crystal  space group  functional  remark  net magnetic moment per f.u. [μ_B]
CrTiNbSe4  Cm  r2SCAN  -  0.00
MnNi2Cl6  No. 12  rev-vdW-DF2  other calculations of this phase find no net moment  9.0
Mg3Mn2N4  No. 139  r2SCAN  -  0.00
Sr2YTaO6  I4/m  HSE06  -  0.00
ScVPt6  No. 225  r2SCAN  -  1.14
La4InCl5  No. 12  r2SCAN+rVV10  -  0.00
LiEu2Hg  No. 123  r2SCAN+rVV10  -  0.00
AgCuF3  No. 14  r2SCAN+U  -  0.00